Calculated properties

Compound & Space group & Theory & Result \\
\hline
LaIrF6 & Fm-3m & r2SCAN with spin–orbit coupling & SO split-off energy 0.77 eV; hole-band spin splitting 0.00 meV; VB spin-splitting coefficient α 0.00 eV Å; conduction-electron spin splitting 0.00 meV; k-linear conduction-band spin-splitting coefficient 0.00 eV Å \\
Y4Se3 & R-3m & r2SCAN+rVV10 & unscreened Drude plasma energy 2.36 eV; lowest of the three principal unscreened plasma energies 1.82 eV; energy of the lowest plasmon mode 15.67 eV; plasmonic figure of merit −ε′/ε″ at 633 nm 1.1; fraction of incident sunlight absorbed by an opaque specimen 39 %; T_lum (film thickness 10 nm) 59 % \\
NaPdO6I & P312 & r2SCAN meta-GGA & lattice parameter a 5.129 Å; c lattice constant 5.092 Å; calculated density 5.043 g/cm³; avg. NN distance r_NN 1.962 Å; shortest interatomic distance 1.894 Å \\
Cs2Mo5O16 & C2/c & r2SCAN meta-GGA & electron effective mass m* 9.20 m_e \\